| compound | space group | method | result |
|---|---|---|---|
| Ca2Ir4GeAs3 | P-4m2, no. 115 | r2SCAN | E_hull 62 meV/atom; atomization energy per atom 5.18 eV atom⁻¹; Fermi-level density of states 0.31 per eV per atom; γ_bare 7.2 mJ/(mol K²); crystallographic density Dx 10.65 g/cm3; formation enthalpy with spin-orbit coupling -0.655 eV atom⁻¹ |
| WPt9In2 | P4/mmm | r2SCAN | E_hull 0.0 meV/atom; atomization energy per atom 5.72 eV atom⁻¹; Fermi-level density of states 0.40 per eV per atom; γ_bare 11.3 mJ/(mol K²); crystallographic density Dx 18.88 g/cm3; formation enthalpy with spin-orbit coupling -0.367 eV atom⁻¹ |
| TiFe2Zn | P4/mmm | r2SCAN | E_hull 135 meV/atom; atomization energy per atom 3.93 eV atom⁻¹; Fermi-level density of states 0.57 per eV per atom; γ_bare 5.32 mJ/(mol K²); crystallographic density Dx 7.21 g/cm3 |
| ScTa3Fe8 | R3m, no. 160 | r2SCAN | E_hull 7 meV/atom; atomization energy per atom 5.54 eV atom⁻¹; Fermi-level density of states 0.75 per eV per atom; γ_bare 21.1 mJ/(mol K²); crystallographic density Dx 10.49 g/cm3; formation enthalpy with spin-orbit coupling -0.105 eV atom⁻¹ |
| K3Cu2FeCl9 | P-3m1 | r2SCAN+U | E_hull 35 meV/atom; Fermi-level density of states 0.13 per eV per atom; γ_bare 4.8 mJ/(mol K²); crystallographic density Dx 2.97 g/cm3 |
| LaAuZn2 | F-43m, no. 216 | r2SCAN | E_hull 168 meV/atom; atomization energy per atom 3.00 eV atom⁻¹; Fermi-level density of states 0.43 per eV per atom; γ_bare 4.08 mJ/(mol K²); crystallographic density Dx 9.20 g/cm3; formation enthalpy with spin-orbit coupling -0.432 eV atom⁻¹ |
| La4FeCl5 | C2/m, no. 12 | r2SCAN+rVV10 | E_hull 48 meV/atom; atomization energy per atom 4.73 eV atom⁻¹; Fermi-level density of states 0.13 per eV per atom; γ_bare 3.1 mJ/(mol K²); crystallographic density Dx 5.07 g/cm3 |
| ZrMnNiSi2 | I-4m2 | r2SCAN | E_hull 74 meV/atom; atomization energy per atom 5.24 eV atom⁻¹; Fermi-level density of states 0.55 per eV per atom; γ_bare 6.50 mJ/(mol K²); crystallographic density Dx 6.08 g/cm3 |